First-principles data

C<sub>12</sub>H<sub>12</sub>O<sub>3</sub>SeW (P-1) was studied in DFT-HSE06, where its calculated energy gap equals 2.93 eV.

Mg3Nb2O8 (C2/m) (at 600 K) was studied in DFT-r2SCAN, where its phononic part of the thermal conductivity for heat flow along the crystallographic a axis equals 5.5 W m-1 K-1, its lattice thermal conductivity κ<sub>l</sub> in the b direction equals 5.4 W m-1 K-1 and its lattice thermal conductivity along the c axis equals 5.2 W m-1 K-1.

lenaite (AgFeS<sub>2</sub>) (at T = 300 K) was studied in DFT-r2SCAN, where its phononic part of the thermal conductivity for heat flow along the crystallographic a axis equals 1.2 W m-1 K-1, its lattice thermal conductivity κ<sub>l</sub> in the b direction equals 1.2 W m-1 K-1 and its lattice thermal conductivity along the c axis equals 1.1 W m-1 K-1.

Eu<sub>3</sub>P<sub>6</sub>O<sub>6</sub>N<sub>8</sub> (P-3) was studied in DFT-r2SCAN, where its closest P–O contact distance equals 1.53 Å, its closest P–N contact distance equals 1.60 Å and its closest Eu–O contact distance equals 2.62 Å.

Within r2SCAN+rVV10, Pnma IrGe(001) on Pca21 HfO2(100) (remark: this method failed a lab check: work of separation) is found to have a work of separation per unit area of 1.05 J m⁻².

tetragonal SnHgTl2Te4 (I-42m) was studied in r2SCAN and r2SCAN+rVV10, where its frequency of the highest polar LO mode equals 192 cm-1.

Ba<sub>3</sub>SiF (C2/m) was studied in r2SCAN+rVV10, where its average QTAIM atomic volume of Ba equals 41.9 Å³, its average QTAIM atomic volume of Si equals 39.9 Å³ and its average QTAIM atomic volume of F equals 17.0 Å³.

ZrPd9Sn2 (P4/mmm) was studied in DFT-r2SCAN, where its interband contribution to ε<sub>2</sub> at 3 eV equals 14 and its interband contribution to ε<sub>2</sub> at 5 eV equals 7.0.

Within DFT-r2SCAN, Y<sub>3</sub>Fe<sub>6</sub>Al<sub>2</sub> (Im-3m) is found to have a net magnetic moment μ of 1.20 μB/atom.

A slab cut parallel to the (110) plane of V<sub>2</sub>Mo (~11 Å thick, outermost V replaced by Ge) was studied in DFT-PBEsol, where its vacuum work function equals 4.26 eV.

AgCrTiS<sub>4</sub> (I2<sub>1</sub>2<sub>1</sub>2<sub>1</sub>) was studied in DFT-r2SCAN, where its electric field gradient V<sub>zz</sub> at Ti equals -1.72 ×10²¹ V/m², its asymmetry parameter η of the Ti EFG tensor equals 0.18, its magnitude of the Ti quadrupole coupling constant equals 10.3 MHz and its highest pure quadrupole resonance frequency of titanium equals 2.19 MHz.

Within DFT-r2SCAN, Sr<sub>3</sub>Sc<sub>2</sub>O<sub>5</sub>Se (P4/mmm) is found to have a number of electrons in occupied 3d states per Sc atom of 1.3, a DOS-weighted average of E − E<sub>VBM</sub> over occupied Sc 3d states of -3.18 eV, a number of electrons in occupied 2p states per O atom of 5.1, a DOS-weighted average of E − E<sub>VBM</sub> over occupied O 2p states of -2.65 eV, a number of electrons in occupied 4p states per Se atom of 5.3 and a DOS-weighted average of E − E<sub>VBM</sub> over occupied Se 4p states of -1.02 eV.